Compound	Symmetry	Case	Functional	Remark	Result
CuAu-ordered Ga<sub>2</sub>SbAs	-	Si<sub>Ga</sub> defect	HSE06	-	(+/0) CTL above the VBM 0.66 eV; donor ionization energy (+/0) 0.00 eV
ordered inverse spinel Zn<sub>2</sub>TiO<sub>4</sub>	-	H<sub>i</sub> defect	DD-RSH-CAM	-	(+/0) CTL above the VBM 4.38 eV; acceptor ionization energy (0/-) 5.54 eV
monoclinic Ga1 La2 N3	C2/c	C<sub>N</sub> defect, site multiplicity 4, Wyckoff letter e, coordinates 0 0.99 0.25	r2SCAN with HSE06 band edges	-	(3+/0) CTL above the VBM 0.85 eV; (3+/0) CTL below the CBM 1.78 eV; acceptor ionization energy (0/-) 1.04 eV; (0/-) CTL below the CBM 1.58 eV
Mg4Sb2O9	P-3c1	interstitial Sb	DD-RSH-CAM	-	(5+/3+) CTL above the VBM 3.27 eV; (5+/3+) CTL below the CBM 3.39 eV
TiO<sub>2</sub>-II	-	H<sub>i</sub> defect	r2SCAN with HSE06 band edges	further charges may be stable	(+/0) CTL above the VBM 3.76 eV; donor ionization energy (+/0) 0.43 eV
orthorhombic Ge1 Mg2 N4 Sn1	Pmn2<sub>1</sub>	Nd<sub>Mg</sub> defect	HSE06	4f levels left out	(+/0) CTL above the VBM 2.70 eV; donor ionization energy (+/0) 0.03 eV
low quartz (SiO<sub>2</sub>)	-	Cu<sub>i</sub>-Hf<sub>Si</sub> associate	HSE06	the host may rearrange around Hf_Si–Cu_i(-1)	(+/-) CTL above the VBM 5.51 eV; (+/-) CTL below the CBM 2.27 eV
monoclinic C<sub>6</sub>H<sub>3</sub>Cl<sub>2</sub>OTl	P2<sub>1</sub>/c	V<sub>O</sub> defect	HSE06	-	(+/0) CTL above the VBM 0.20 eV; donor ionization energy (+/0) 3.59 eV; acceptor ionization energy (0/-) 3.42 eV; (0/-) CTL below the CBM 0.37 eV
monoclinic N3 W1 Y1	C2/c	Nb<sub>W</sub> defect	DD-RSH-CAM	-	(3+/2+) CTL above the VBM 1.21 eV; (3+/2+) CTL below the CBM 2.54 eV; (2+/-) CTL above the VBM 1.29 eV; (2+/-) CTL below the CBM 2.46 eV
monoclinic As1 Ru1 Se1	P2<sub>1</sub>	P<sub>Se</sub> defect, on the 2a site, fractional coordinates 0.16, 0.37, 0.57	r2SCAN with HSE06 band edges	-	acceptor ionization energy (0/-) 0.02 eV; (0/-) CTL below the CBM 1.67 eV
InAlAs2	R3m	C on As's site, site 3a at 0 0 0.62	HSE06	-	acceptor ionization energy (0/-) 0.04 eV; (0/-) CTL below the CBM 1.34 eV
rhombohedral Al<sub>4</sub>C<sub>3</sub>	-	Al<sub>i</sub> defect	r2SCAN with HSE06 band edges	further charges may be stable	(3+/2+) CTL above the VBM 1.01 eV; (3+/2+) CTL below the CBM 1.15 eV; (2+/+) CTL above the VBM 1.57 eV; (2+/+) CTL below the CBM 0.59 eV; (+/0) CTL above the VBM 2.14 eV; donor ionization energy (+/0) 0.02 eV
orthorhombic Ba1 Ca1 Ga4 O8	Imm2	H<sub>i</sub> defect	r2SCAN with HSE06 band edges	further charges may be stable	(+/-) CTL above the VBM 4.15 eV; (+/-) CTL below the CBM 0.77 eV
ZnAlON	Pmc21	Zn vacancy	DD-RSH-CAM	-	(4+/3+) CTL above the VBM 0.12 eV; (4+/3+) CTL below the CBM 4.34 eV; acceptor ionization energy (0/-) 2.42 eV; (0/-) CTL below the CBM 2.04 eV; (-/2-) CTL above the VBM 2.99 eV; (-/2-) CTL below the CBM 1.47 eV
monoclinic Mg6 S5 Se1	C2/m	F<sub>Se</sub> defect	HSE06	-	(+/0) CTL above the VBM 3.43 eV; donor ionization energy (+/0) 0.11 eV; acceptor ionization energy (0/-) 3.43 eV; (0/-) CTL below the CBM 0.11 eV
novgorodovaite (Ca<sub>2</sub>(C<sub>2</sub>O<sub>4</sub>)Cl<sub>2</sub>·2H<sub>2</sub>O)	-	V<sub>Ca</sub> defect	HSE06	-	(0/2-) CTL above the VBM 2.87 eV; (0/2-) CTL below the CBM 2.39 eV
m-HfO<sub>2</sub>	-	V<sub>O</sub>-S<sub>O</sub> associate	PBE0	S_O–v_O(+8) is lower with its parts further apart; S_O–v_O(+8) has rearranged away from the named sites; S_O–v_O(+8) may not be converged; S_O–v_O(+6) is lower with its parts further apart; S_O–v_O(+6) has rearranged away from the named sites; S_O–v_O(+6) may not be converged; the host may rearrange around S_O–v_O(+6); the host may rearrange around S_O–v_O(+8); a level of S_O–v_O may be missing	(8+/6+) CTL above the VBM 0.99 eV
triclinic In4 O12 Sn3	P1	Zr<sub>In</sub> defect, on the 1a site, fractional coordinates 0, 0, 0	r2SCAN with HSE06 band edges	further charges may be stable; Its formation energy is below zero at every Fermi level, so either the crystal takes up this defect in bulk, or a competing phase that would limit it isn't listed	(+/0) CTL above the VBM 2.74 eV; donor ionization energy (+/0) 0.01 eV
orthorhombic Al4 C1 O4	Cmc2<sub>1</sub>	Al<sub>C</sub> defect	HSE06	further charges may be stable	(3+/+) CTL above the VBM 2.26 eV; (3+/+) CTL below the CBM 2.93 eV; (+/-) CTL above the VBM 3.47 eV; (+/-) CTL below the CBM 1.72 eV
hexagonal As1 B1 Ba3 O3	P6<sub>3</sub>/mmc	V<sub>B</sub> defect	HSE06	further charges may be stable	(-/3-) CTL above the VBM 0.68 eV; (-/3-) CTL below the CBM 1.62 eV
orthorhombic As2 Ge1 K2	Ibam	As<sub>i</sub> defect	r2SCAN+rVV10 with HSE06 band edges	-	acceptor ionization energy (0/-) 0.86 eV; (0/-) CTL below the CBM 0.72 eV
cubic spinel ZnIn<sub>2</sub>O<sub>4</sub>	-	Al<sub>Zn</sub> defect	r2SCAN with HSE06 band edges	further charges may be stable	(+/0) CTL above the VBM 2.92 eV; donor ionization energy (+/0) 0.03 eV
trigonal C2 Cs2 Pt1	P-3m1	P<sub>C</sub> defect	HSE06	-	(+/0) CTL above the VBM 1.07 eV; donor ionization energy (+/0) 0.86 eV; acceptor ionization energy (0/-) 1.81 eV; (0/-) CTL below the CBM 0.12 eV
monoclinic Cu<sub>2</sub>GeS<sub>3</sub>	Cc	H<sub>i</sub> defect	r2SCAN with HSE06 band edges	-	(+/-) CTL above the VBM 0.79 eV; (+/-) CTL below the CBM 0.41 eV
a-Al–O (40 at.% Al and 60 at.% O)	-	Co<sub>i</sub> defect, site-averaged	r2SCAN	the same calculation in HSE06 failed its lab check; a learned potential made the glass	(3+/2+) CTL above the VBM -0.50 eV; (2+/+) CTL above the VBM 1.90 eV; (+/0) CTL above the VBM 3.52 eV
HgCd2S3	Cc	interstitial S	r2SCAN+rVV10 with HSE06 band edges	-	(2+/+) CTL above the VBM 0.32 eV; (2+/+) CTL below the CBM 1.20 eV; (+/0) CTL above the VBM 0.60 eV; donor ionization energy (+/0) 0.93 eV
monoclinic S2 Se1 Zn3	Cc	V<sub>S</sub> defect, on the 4a site, fractional coordinates 0.39, 0.25, 0.63	HSE06	-	(2+/0) CTL above the VBM 1.55 eV; (2+/0) CTL below the CBM 1.43 eV; acceptor ionization energy (0/-) 2.62 eV; (0/-) CTL below the CBM 0.36 eV; (-/2-) CTL above the VBM 2.65 eV; (-/2-) CTL below the CBM 0.33 eV
tetragonal Ca1 Se2 Sr1	P4/nmm	V<sub>Sr</sub> defect	HSE06	-	(2+/-) CTL above the VBM 0.63 eV; (2+/-) CTL below the CBM 2.36 eV; (-/2-) CTL above the VBM 0.65 eV; (-/2-) CTL below the CBM 2.34 eV
antifluorite Na<sub>2</sub>Se	-	As<sub>Se</sub> defect	HSE06	-	(2+/+) CTL above the VBM 0.08 eV; (2+/+) CTL below the CBM 2.97 eV; (+/0) CTL above the VBM 0.68 eV; donor ionization energy (+/0) 2.36 eV; acceptor ionization energy (0/-) 1.92 eV; (0/-) CTL below the CBM 1.13 eV
cubic O6 Sc1 Y3	Ia-3	Zr<sub>Y</sub> defect	HSE06	-	(+/0) CTL above the VBM 5.00 eV; donor ionization energy (+/0) 0.37 eV; acceptor ionization energy (0/-) 5.07 eV; (0/-) CTL below the CBM 0.30 eV
rhombohedral Ba4 Nb2 O12 Te1	R3m	V<sub>Te</sub> defect	HSE06	-	(-/2-) CTL above the VBM 2.54 eV; (-/2-) CTL below the CBM 1.89 eV; (2-/4-) CTL above the VBM 3.10 eV; (2-/4-) CTL below the CBM 1.33 eV; (4-/6-) CTL above the VBM 3.35 eV; (4-/6-) CTL below the CBM 1.09 eV
monoclinic Sc1 Se3 Y1	C2/m	H<sub>i</sub> defect	r2SCAN+rVV10 with HSE06 band edges	-	(+/-) CTL above the VBM 1.20 eV; (+/-) CTL below the CBM 0.24 eV